DFT results

monoclinic Hf₅ScN₆ (space group C2/m, no. 12), (101̄) slab by r2SCAN → surface energy σ 1.7 J m⁻²
cubic MnCaF₆ (space group Fm3̄m, no. 225), (001) slab, 8.1-Å-thick slab by HSE06 → surface energy σ 0.3 J m⁻²
tetragonal ZnNi₄ (space group I4/m, no. 87), (110) slab, 11.8-Å-thick slab by HSE06 (remark: doubtful: it includes the strain energy of another functional's geometry) → surface energy σ 1.7 J m⁻²
Na7EuBe8SiO4(AsO4)7 (space group I-4), (110) surface by r2SCAN (remark: may be polar) → surface energy σ 1.1 J m⁻²
tetragonal GaCd₂CuTe₄ (space group I4̄2m, no. 121), (001) slab, terminated by half a layer of Cd, with 2 Te beneath by r2SCAN+rVV10 → surface energy σ 0.5 J m⁻²
trigonal TaZrAsS (space group P3m1, no. 156), (011̄1) slab by r2SCAN+rVV10 → surface energy σ 2.1 J m⁻²
orthorhombic BaVO₅SeF (space group Pbca, no. 61), (010) slab, F-terminated, with Ba beneath by r2SCAN → surface energy σ 0.4 J m⁻²
cubic OsSmBa₂O₆ (space group Fm3̄m, no. 225), (111) slab, terminated by half a layer of Sm, with Ba beneath by r2SCAN (remark: The ionisation energy lies outside the usual range, so it may be wrong) → surface energy σ 1.5 J m⁻²
tetragonal SnCuAg₂Se₄ (space group I4̄, no. 82), (100) slab, 11.7-Å-thick slab by HSEsol (remark: doubtful: it includes the strain energy of another functional's geometry) → surface energy σ 0.5 J m⁻²
trigonal Cs3Sb2Br9 (space group P-3m1), (0001) surface by r2SCAN → surface energy σ 0.1 J m⁻²
CaRuO3 (space group Pnma), (100) surface by r2SCAN → surface energy σ 1.4 J m⁻²
antiperovskite InSc₃C (space group Pm3̄m, no. 221), (110) slab, terminated by half a layer of Sc, with ScInC beneath by r2SCAN → surface energy σ 1.9 J m⁻²
rhombohedral MoTi₂C₂N (space group R3̄m, no. 166), (101̄4) slab by r2SCAN → surface energy σ 2.4 J m⁻²
Pd4BiAs3 (space group Imm2), (010) surface, 6.0 Å film by PBEsol → surface energy σ 1.2 J m⁻²
HfPt3Pd4 (space group Immm), (010) surface, 8.0 Å film by rev-vdW-DF2 (remark: doubtful: it includes the strain energy of another functional's geometry) → surface energy σ 2.2 J m⁻²
hexagonal AgKTe (space group P6₃/mmc, no. 194), (112̄4) slab by r2SCAN+rVV10 → surface energy σ 0.4 J m⁻²